NbCuO3 [No. 14], self-localized electron
functional: r2SCAN
remark: no self-trapped carrier was found
E_trap: 0.00 eV

IrSbP [No. 14], self-localized hole
functional: r2SCAN
remark: no self-trapped carrier was found
E_trap: 0.00 eV

GeTe2O6 [No. 14], self-localized electron
functional: r2SCAN
E_trap: 0.77 eV
trap level below the conduction band edge: 2.72 eV
lattice distortion energy: 1.95 eV
activation energy for hopping: 0.39 eV

NbAg3Se2S2 [No. 35], self-localized hole
functional: r2SCAN+rVV10
remark: no self-trapped carrier was found
E_trap: 0.00 eV

olivine-type calcium thiosilicate, self-localized electron
functional: r2SCAN
E_trap: 0.03 eV
trap level below the conduction band edge: 0.62 eV
lattice distortion energy: 0.59 eV

C2H4K2N2O5 [P21/c], self-trapped electron
functional: r2SCAN+rVV10
E_trap: 1.20 eV
trap level below the conduction band edge: 2.77 eV
lattice distortion energy: 1.57 eV

M'-lutetium tantalate [No. 13], self-localized hole
functional: r2SCAN
E_trap: 0.47 eV
trap level above the valence band edge: 1.81 eV
lattice distortion energy: 1.34 eV

Al2CuAgS4 [No. 121], self-localized electron
functional: r2SCAN
remark: no self-trapped carrier was found
E_trap: 0.00 eV